With r2SCAN+rVV10, we obtain for monoclinic BaAgTaS4 in P21/m an average Bader charge of Ag of 0.44 e, an average Bader charge of Ba of 1.53 e, an average Bader charge of Ta of 2.04 e and an average Bader charge of S of -1.00 e. With r2SCAN, we obtain for orthorhombic Y3Zn8 in Immm an average Bader charge of Y of 1.65 e and an average Bader charge of Zn of -0.62 e. Calculations on monoclinic Li4FePo3O12 in P2 with r2SCAN yield an average Bader charge of Li of 0.91 e, an average Bader charge of Fe of 1.89 e, an average Bader charge of Po of 2.86 e and an average Bader charge of O of -1.18 e. Calculations on tetragonal Zr2AgAl in I4/mmm with r2SCAN yield an average Bader charge of Zr of 0.99 e, an average Bader charge of Ag of -1.30 e and an average Bader charge of Al of -0.68 e. With r2SCAN, we obtain for Ca2Ir4Ge3Sb in P-4m2 an average Bader charge of Ca of 1.45 e, an average Bader charge of Ir of -1.11 e, an average Bader charge of Ge of 0.32 e and an average Bader charge of Sb of 0.57 e. Calculations on monoclinic Ba3WO6 in P21/c with r2SCAN yield an average Bader charge of Ba of 1.58 e, an average Bader charge of W of 3.14 e and an average Bader charge of O of -1.31 e. With r2SCAN, we obtain for rhombohedral AgSn2(PO4)3 in R-3 an average Bader charge of Ag of 0.78 e, an average Bader charge of Sn of 2.78 e, an average Bader charge of P of 3.91 e and an average Bader charge of O of -1.51 e. With r2SCAN, we obtain for monoclinic Sr4Ag5Zn2 in P2/m an average Bader charge of Sr of 1.34 e, an average Bader charge of Ag of -0.86 e and an average Bader charge of Zn of -0.53 e.